r2SCAN+rVV10 predicts that NiAl(110)/MgF₂(101) has an interface spacing of 2.15 Å.

r2SCAN+rVV10 predicts that Pt₃Sn(111)/Sr-terminated SrHfO₃(010) has an interface spacing of 2.60 Å.

r2SCAN+rVV10 predicts that Au(001) on HfSiO4(101) (zircon structure) has an interface spacing of 2.45 Å.

r2SCAN+rVV10 predicts that Rh(001)/β-gallia-type Ga₂O₃(010) has an interface spacing of 1.52 Å.

r2SCAN+rVV10 predicts that W(110)/PbWO₄(101) has an interface spacing of 2.12 Å.

r2SCAN+rVV10 predicts that Zr(0001)/YF₃(001) has an interface spacing of 1.83 Å.